[LDA] Al2NP (space group P3m1): volume of the unit cell (Z = 1) = 58.58 Å³